Simulation summary

crystal	symmetry	system	theory	remark	result
YMn2Ga2C	P4/mmm, tetragonal	-	DFT (r2SCAN)	-	ω_p 3.05 eV; √⟨v_F²⟩ 3.94 ×10⁵ m/s; resistivity–mean free path product (ρλ) 23.6 ×10⁻¹⁶ Ω m²; lowest free-carrier plasma energy 2.98 eV; ħω_p (max) 3.19 eV; ρλ along the most favorable axis 20.0 ×10⁻¹⁶ Ω m²
LiHgBO3	P3, trigonal	-	DFT (r2SCAN)	-	computed bandgap energy 1.58 eV
K2AuTeO6	C2/m, monoclinic	-	DFT (r2SCAN)	-	magnetic moment 0.10 μB per atom
Sr2Pt4CuSn3	P-4m2, tetragonal	-	DFT (r2SCAN)	-	interband contribution to ε_2 at 0.5 eV 76; interband contribution to ε_2 at 0.75 eV 41; interband contribution to ε_2 at 1 eV 24; interband contribution to ε_2 at 1.25 eV 20; interband contribution to ε_2 at 1.5 eV 18; interband contribution to ε_2 at 2 eV 9.4
MgScGaO4	Imma, orthorhombic	Mg(Sc)	r2SCAN with HSE06 band edges	further charges may be stable	charge-state transition level (0/−) referenced to the VBM 1.29 eV; charge-state transition level (0/−) under the CBM 3.49 eV
CsRhP2S7	C2, monoclinic	-	r2SCAN+rVV10	-	volume 24.8 Å3/atom
CaPd2Ge2	I4/mmm, tetragonal	-	DFT (r2SCAN)	-	magnitude of e²qQ/h at the Ge site 19.0 MHz; highest nuclear quadrupole resonance frequency of germanium 3.17 MHz
ScZrRu2	P4/mmm, tetragonal	-	DFT (r2SCAN)	-	Zr–Ru nearest-neighbor distance 2.78 Å; Sc–Ru nearest-neighbor distance 2.81 Å
RbCoFeF6	P-1, triclinic	-	r2SCAN+U	has imaginary modes; without LO-TO splitting	highest optical phonon frequency at Γ 582 cm^-1
Yb3InC	Pm-3m	-	DFT (r2SCAN)	-	interband contribution to ε_2 at 0.5 eV 76; interband contribution to ε_2 at 0.75 eV 31; interband contribution to ε_2 at 1 eV 12; interband contribution to ε_2 at 1.25 eV 7.8; interband contribution to ε_2 at 1.5 eV 7.4; interband contribution to ε_2 at 2 eV 11
PtS	P4_2/m, tetragonal	v(S), at the allowed chemical potentials that minimize its formation energy	r2SCAN with HSE06 band edges	further charges may be stable	defect formation energy at the valence band maximum (q = +2) 3.14 eV; defect formation energy at the valence band maximum (q = +1) 2.85 eV; defect formation energy at the valence band maximum (q = 0) 2.84 eV
WRh5	Cmmm, orthorhombic	-	DFT (r2SCAN)	-	elastic modulus c44 191 GPa; elastic modulus c55 211 GPa; elastic modulus c66 189 GPa
Ge(100)/MgGeP2(001) interface	-	-	r2SCAN+rVV10	-	minimum film–substrate interatomic distance 2.38 Å
RaGe2Te5	Fd-3m, cubic	-	r2SCAN+rVV10	-	magnetic moment 0.00 μB per atom
C20H28Na2O26Zn	C2/m	-	hybrid DFT (HSE06)	-	computed minimum direct energy gap 3.56 eV; computed fundamental gap including spin–orbit effects 3.56 eV
K3NS2O6·H2O	P-1, triclinic	-	DFT (r2SCAN)	-	3p-projected electron count per K site in the occupied bands 6.0; band center ε_3p − E_VBM of occupied K states -11.59 eV; 2p-projected electron count per N site in the occupied bands 4.3; band center ε_2p − E_VBM of occupied N states -2.75 eV; 1s-projected electron count per H site in the occupied bands 0.4; band center ε_1s − E_VBM of occupied H states -7.38 eV
Cd4Al6MoO16	I-43m, cubic	mobile electrons	HSE06+SOC	-	S at carrier concentration 1e+18 cm⁻³ and T = 600 K -498 μV K⁻¹; S at carrier concentration 1e+19 cm⁻³ and T = 600 K -302 μV K⁻¹; S at carrier concentration 1e+20 cm⁻³ and T = 600 K -127 μV K⁻¹
HoVO3	Pnma, orthorhombic	at T = 300 K	r2SCAN+U	-	grain-interior phonon thermal conductivity parallel to a at 100 nm grain size 4.3 W/m-K; phonon thermal conductivity in the b direction inside one 100 nm grain 4.2 W/m-K; intragrain lattice thermal conductivity along c for a grain size of 100 nm 4.0 W/m-K
a-SiO2/a-HfO2 (oxide layer: 50% Ce + 50% Zr)	-	-	DFT (r2SCAN)	a learned potential made the glass	threshold voltage shift -0.404 V; thickness added by the inserted layer 2.83 Å; energy per cation with respect to the bulk crystalline oxide 0.473 eV
V4AuCuC2	P-6m2	-	hybrid DFT (HSE06)	-	computed bandgap energy 0.00 eV
CoCr(BO3)2	R-3	-	r2SCAN+U	-	computed bandgap energy 2.13 eV
Ba2CePaS6	P2_1/c, monoclinic	-	r2SCAN+rVV10	-	⟨V_Bader⟩(Ba) 27.6 Å^3; ⟨V_Bader⟩(Ce) 20.1 Å^3; ⟨V_Bader⟩(Pa) 18.4 Å^3; ⟨V_Bader⟩(S) 32.2 Å^3
Fe2O3(0001)/Sb2Te3(0001) interface	-	-	r2SCAN+rVV10	-	interface separation energy 0.61 J/m2; shortest distance across the interface 2.76 Å; dipole-induced potential shift at the interface 0.11 eV
Fe2Ga	P63/mmc	-	DFT (r2SCAN)	-	σ_abs/V for a small spherical nanoparticle in water at λ = 400–700 nm 19 μm²/μm³; σ_abs/V for a small spherical nanoparticle in water at λ = 700–1350 nm 6.0 μm²/μm³